Simulation summary

wurtz-kesterite Li2ZnSnSe4, conduction electrons by r2SCAN+SOC => Seebeck coefficient S at T = 900 K and doping concentration 1e+18 cm⁻³ -649 μV K⁻¹, Seebeck coefficient S at T = 900 K and doping concentration 1e+19 cm⁻³ -453 μV K⁻¹, Seebeck coefficient S at T = 900 K and doping concentration 1e+20 cm⁻³ -272 μV K⁻¹, Seebeck coefficient S at T = 900 K and doping concentration 1e+21 cm⁻³ -121 μV K⁻¹
VRh3Zn2 in No. 65 by DFT (r2SCAN) => Vzz(V) 1.56 ×10²¹ V/m², η of the EFG at V 0.27, modulus of the vanadium nuclear quadrupole coupling e²Qq/h 1.97 MHz, highest NQR transition frequency for V 0.418 MHz
RbAg3S2 in No. 12 by DFT (r2SCAN) (remark: without LO-TO splitting) => highest optical phonon frequency at Γ 274 cm-1
Ta2Ni3S8 in No. 55, Mo dopant on a Ta site by hybrid DFT (HSE06) (remark: further charges may be stable) => (1+/0) charge transition level above the VBM 0.61 eV, (1+/0) charge transition level below the CBM 0.48 eV
Zn7Sb2O12 in No. 15 by DFT (r2SCAN) => average volume of zinc atoms by Bader partitioning 9.8 Å^3, average volume of antimony atoms by Bader partitioning 8.9 Å^3, average volume of oxygen atoms by Bader partitioning 12.6 Å^3
spinel AgIn5S8, hole-type charge carriers by r2SCAN+SOC (remark: The undoped crystal's own electrons and holes change the coefficient by 10 μV/K or more up to 10¹⁹ per cm³ at 600 K and up to 10²⁰ at 900 K, and the second set's often at heavier doping and lower temperature too. Those values, of which some even have their sign reversed, hang on the gap, and on giving electrons and holes the same relaxation time. r2SCAN usually makes a gap too narrow. HSE06 gives these bands a gap of 0.95 eV) => highest power factor normalised by the relaxation time at 300 K 36 ×10¹⁰ W/(m K² s), highest power factor normalised by the relaxation time at 600 K 46 ×10¹⁰ W/(m K² s), highest power factor normalised by the relaxation time at 900 K 48 ×10¹⁰ W/(m K² s)
NaTl(BF4)2 in P-3 by hybrid DFT (HSE06) => calculated Eg 7.44 eV
Ba3Cd2Sb4 in C2/m, holes by r2SCAN+SOC (remark: The undoped crystal's own electrons and holes change the coefficient by 10 μV/K or more up to 10²⁰ per cm³ at 300 K, up to 10²⁰ at 600 K and up to 10²¹ at 900 K, and the second set's often at heavier doping and lower temperature too. Those values, of which some even have their sign reversed, hang on the overlap, and on giving electrons and holes the same relaxation time. r2SCAN can close a real gap. HSE06 gives these bands no gap) => highest power factor normalised by the relaxation time at 300 K 2.9 ×10¹⁰ W/(m K² s), highest power factor normalised by the relaxation time at 600 K 3.4 ×10¹⁰ W/(m K² s), highest power factor normalised by the relaxation time at 900 K 3.8 ×10¹⁰ W/(m K² s)
Pt2Se3 in No. 166 by r2SCAN+rVV10 => enthalpy of formation -0.40 eV/atom
AlGa2 in No. 227 by DFT (r2SCAN) => V/N 17.9 Å³ per atom
ScIrGa2 in No. 11, Mössbauer hyperfine parameters of 193Ir by DFT (r2SCAN) => chemical isomer shift of Ir relative to iridium metal 0.60 mm/s
Co2AlSi2(0001) deposited on InGaO3(0001) by r2SCAN+rVV10 (remark: this method failed a lab check: work of separation) => work of separation 1.78 J/m²
MoTe2 in Cmce, (001) surface, ending in Te over Mo, pattern: 2 of 2 that end so, from the bulk band edges by hybrid DFT (HSE06) => surface ionization potential 5.15 eV; vs lab value: MoTe2 (P63/mmc): surface ionisation energy = 4.9 eV ((0001) face, photoemission)
Ca2YMn3O9 in No. 62 by r2SCAN+U => Vzz(Y) -4.46 ×10²¹ V/m², η of the EFG at Y 0.77
MgCN2 in R-3m, +1% uniaxial strain along [0001] by rMGGAC => calculated min. direct gap 5.646 eV
Sc2(SeO3)2(SeO4) in No. 14, F dopant on an O site, 4e site (0.23, 0.53, 0.48), in equilibrium with the decomposition products of the host by r2SCAN with HSE06 band edges => defect formation enthalpy with the Fermi energy at midgap 1.69 eV